Computed values

crystal; symmetry; theory; result
trigonal Sc2O2Te; P-3m1, #164; SevenNet-0 (machine-learned potential); unit cell volume (Z = 1) 82.02 Å³
orthorhombic Ta2Co3Ru3; Fmmm, #69; SevenNet-0 (machine-learned potential); unit cell volume (32 atoms) 435.2 Å³
monoclinic MnOAt2; C2/m, #12; r2SCAN+U+rVV10; "unit cell volume 478.6 Å³; number of formula units Z 4"
Mo3N4; P63mc; r²SCAN; unit cell volume (14 atoms) 152.5 Å³
AlNbO4; P-4m2; MS2; "unit cell volume 59.38 Å³; number of formula units Z 1; volume per atom 9.896 Å³"
monoclinic V4CN; C2/m, #12; r²SCAN; "unit cell volume 127.0 Å³; number of atoms in the cell 12; volume per atom 10.58 Å³"
tetragonal Mg2NiH6; I4/mmm, #139; r²SCAN; "unit cell volume (Z = 2) 129.6 Å³; volume per atom 7.200 Å³"
monoclinic In4GaSb5; Cm, #8; MACE-MPA-0+D3(BJ) (machine-learned potential); "unit cell volume (20 atoms) 668.9 Å³; volume per atom 33.45 Å³"
monoclinic HfO2 (hafnium dioxide); C2/m, #12; r²SCAN; "unit cell volume 257.5 Å³; number of atoms in the cell 18; volume per atom 14.31 Å³"
trigonal Cs2RbI3; P-3m1, #164; HSE06; "unit cell volume 341.6 Å³; number of formula units Z 1"
monoclinic Li2CaPr2B3ON3Te4; C2, #5; r2SCAN+rVV10; "unit cell volume 1336 Å³; number of atoms in the cell 64"
trigonal RbKCsRhH6; P3m1, #156; r2SCAN+D3(BJ)-ATM+SOC; "unit cell volume 223.1 Å³; number of formula units Z 1; volume per atom 22.31 Å³"
rhombohedral CsNi4F12; R3, #146; r2SCAN+U; "unit cell volume (hexagonal axes, 51 atoms) 760.9 Å³; volume per atom 14.92 Å³"
monoclinic Zn4SnGeO8; C2/m, #12; SevenNet-l3i5+D3(BJ) (machine-learned potential); "unit cell volume 317.0 Å³; number of formula units Z 2"
tetragonal LaPd4Pt2Sb; P-4m2, #115; r²SCAN; unit cell volume (Z = 1) 140.2 Å³
EuF2; Fm-3m; r²SCAN; unit cell volume (Z = 4) 195.4 Å³